First-principles data

compound & symmetry & theory & product of resistivity and electron mean free path in the ab plane [10⁻¹⁶ Ω m²] & ρλ figure of merit for c-axis transport [10⁻¹⁶ Ω m²] & Voigt-Reuss-Hill Poisson ratio ν_VRH & longitudinal sound speed in the polycrystalline material [km s⁻¹] & aggregate shear-wave velocity V_S [km s⁻¹] & Debye temperature from elastic wave velocities [K] \\
\hline
Ir2PdAl3 & P4/mmm & DFT (PBEsol) & 20.16 & 13.29 & 0.293 & 5.506 & 2.980 & 414.3 \\